DFT results

With r²SCAN, we obtain for Ba2Ir3O8 [R-3m] (remark: the magnetic order is undecided) a total magnetic moment of 0.00 μB/formula unit.
Calculations on In2AsTe4 [R-3m] with rVV10 yield a net moment of 0.00 μB/formula unit.